Calculated properties

We ran r2SCAN+U and HSE06 on Sr6ScCr(BO3)6 (R-3, no. 148) and found that its strongest infrared line is 1196 cm-1, its strongest infrared line's intensity is 7902 km/mol, its total infrared intensity is 25502 km/mol and its highest polar longitudinal frequency is 1349 cm-1.
We ran DFT-r2SCAN on the Th-Co-Sn compound Th3Co2Sn7 (Cmmm, no. 65) and found that its density is 9.58 g/cm³, its energy above competing phases is 23 meV/atom, its cohesive energy is 4.59 eV/atom and its states at Fermi level is 0.33 per eV per atom.
We ran DFT-r2SCAN on a random alloy of Al0.867Ru0.133As (F-43m, no. 216) and found that its formation energy is -0.45 eV/atom.
When a neutral gallium monovacancy (VGa) in Sc-Ag-Zn-Ga compound Sc4AgZnGa2 (R-3m, no. 166) (32-atom supercell, referenced to the pure elements) is calculated with r2SCAN+SOC (remark: doubtful: it includes the strain energy of another functional's geometry), the formation energy is 2.46 eV.
We ran DFT-r2SCAN on ReCoB (rhenium cobalt boride) (Pnma, no. 62) and found that its mean Bader basin volume (Re) is 13.1 Å³, its mean Bader basin volume (Co) is 8.9 Å³ and its mean Bader basin volume (B) is 7.3 Å³.
When V3Se2 (vanadium selenide) (I4/mmm, no. 139) (in the V3S2 lattice) is calculated with r2SCAN+rVV10, the lowest optical phonon at the zone centre (negative if imaginary) is 82.83 cm⁻¹.
When C16H16CuO4 (P-1, no. 2) is calculated with r2SCAN+rVV10, the energy above hull is 194 meV/atom, the cohesive energy is 4.99 eV/atom and the density is 1.64 g/cm³.
We ran r2SCAN+rVV10 on K2SrCd2S4 (potassium strontium cadmium sulfide) (C2/m, no. 12) and found that its energy above hull is 32 meV/atom, its cohesive energy is 3.45 eV/atom and its density is 3.56 g/cm³.